BN (boron nitride), germanium interstitial migration, zinc-blende, 2+ charge state by RPA+ on HSE06's orbitals (remark: this method missed its lab check) => migration barrier (in all three dimensions) 4.94 eV